Within HSE06 hybrid DFT, a Cu-on-Al substitution in purple gold (AuAl2) (1 in 32) (remark: doubtful) is found to have a substitution energy of 1.03 eV.
Within HSE06 hybrid DFT, Sr4AsPBr2 [P2/m] is found to have a computed band gap of 2.08 eV.
the lithium manganese aluminum oxide Li2MnAlO4 [P21/c, monoclinic] was studied in r²SCAN+U, where its computed least direct gap equals 2.20 eV.
C9H11AlN2 [C2/m, monoclinic] was studied in r²SCAN+rVV10 shifted to the HSE06 gap, where its refractive index at long wavelengths equals 1.76, its electronic permittivity equals 3.10, its refractive index at 589 nm equals 1.81, its birefringence at long wavelengths equals 0.372, its birefringence at 589 nm equals 0.429 and its Abbe number equals 19.
Within r2SCAN meta-GGA, La2Pd9Ag intermetallic [P4/mmm, tetragonal] is found to have a shear modulus of 36.8 GPa, a Young's modulus of 101 GPa, a Poisson ratio of 0.37, a density of 10.6 g/cm³, a hydrostatic bulk modulus of 126 GPa and a universal anisotropy index of 0.55.
CdSn5TeS5 [Cm, monoclinic] was studied in evGW@r²SCAN, where its computed band gap equals 1.03 eV.
Within r2SCAN meta-GGA, interstitial H in ZrPdIn2 intermetallic [Cmcm, orthorhombic] is found to have a change of the cell's net moment with one H atom added of 0.00 μB.
Within r²SCAN shifted to the HSE06 gap, the rubidium sodium neptunium oxide RbNa2Np2O7 [I4/mmm, tetragonal] is found to have a refractive index at long wavelengths of 2.00, an electronic permittivity of 3.98, a refractive index at 589 nm of 2.06, a birefringence at long wavelengths of 0.051, a birefringence at 589 nm of 0.086 and a Abbe number of 18.